* MgWRu2(100) slab [#225], outermost layer MgW, subsurface 2 Ru: r²SCAN WF 4.13 eV
* Fe4CoAl(110) slab [#123]: r²SCAN WF 4.81 eV
* Mn5SiB2(001) slab [#140], outermost layer a half-occupied layer of Si, subsurface 2 Mn: r²SCAN WF 4.60 eV
* AgCu2MnSe4(110) slab [#121], outermost layer a half-occupied layer of Cu, subsurface Se: r²SCAN WF 5.77 eV
* HfSb(210) slab [#198]: GGA-PBEsol WF 4.34 eV
* LaZrPd2 [P4/mmm], (110) surface, 9.5 Å film: GGA-PBEsol WF 3.14 eV
* Ni2Ge [Pnma], (100) surface, ending in Ni over Ni and Ge: r²SCAN WF 4.80 eV
* Hf3Ta2Si3(10-11) slab [#193]: r²SCAN WF 3.72 eV
* Ni2InSn2(100) slab [#59], 6.6 Å film: r2SCAN+rVV10 WF 4.58 eV
* Ti6PtSb(110) slab [#200]: r²SCAN WF 3.32 eV
* α-Zr5Si4(103) slab: r²SCAN WF 3.63 eV
* Mn3As(010) slab [#63], outermost layer Mn, subsurface As: r²SCAN WF 3.57 eV
* NdPdSn(001) slab [#62], outermost layer PdSn, subsurface Nd: r²SCAN WF 4.28 eV
* Y8Si11(001) slab [#44], outermost layer 2 Y, subsurface 2 Si and Si: r²SCAN WF 2.43 eV
* Th3GeSi(131) slab [#65]: r²SCAN WF 3.18 eV
* FeNb4Se8(0001) slab [#194]: r2SCAN+rVV10 WF 4.67 eV
* Hf3TaS2Se6 [P2/m], sheet, 2 layers: r2SCAN+D3(BJ) WF 5.04 eV
* La2Al3Ge4(001) slab [#64], outermost layer Ge, subsurface La: r²SCAN WF 3.67 eV
* Sc8C2N3(001) slab [#12], outermost layer N, subsurface 3 Sc: r²SCAN WF 4.28 eV
* Mn3Au11 [C2/m], (001) surface, ending in Au over Au, Mn, Au, Au, Au and Mn: r²SCAN WF 4.84 eV
* TaW2Mo8(110) slab [#12], 8.3 Å film: HSE WF 4.11 eV
* YAl2 [Fd-3m], (110) surface, ending in half a plane of Al over YAl: r²SCAN WF 3.94 eV
* Pa3Sb4 [I-43d], (110) surface, ending in Sb over Pa: r2SCAN+rVV10 WF 4.16 eV
* NbP [I41md], (103) surface, ending in P over NbP: r²SCAN WF 4.92 eV
* LaMnIrSi2 [I-4m2], (001) surface, ending in Si over MnIr: r²SCAN WF 4.67 eV
* Th2Tl(110) slab [#140], outermost layer a half-occupied layer of Th, subsurface 2 Th: r²SCAN WF 3.15 eV
* Zr6FeTe2 [P-62m], (11-20) surface, ending in Zr over 2 Zr and FeTe2: r²SCAN WF 3.40 eV
* Sc2CuS(001) slab [#63], 11.2 Å film: HSE WF 3.16 eV
* Sc2PtCuGa4(100) slab [#38], outermost layer Ga, subsurface ScPt: r²SCAN WF 4.22 eV
* ScZr2N3(10-11) slab [#164], outermost layer a half-occupied layer of N, subsurface Zr, N and Sc: r²SCAN WF 3.05 eV
* tetragonal spinel copper manganite(001) slab, outermost layer a half-occupied layer of Cu, subsurface 2 O: r²SCAN WF 4.66 eV
* In4PbBi3(111) slab [#140]: r2SCAN+rVV10 WF 4.11 eV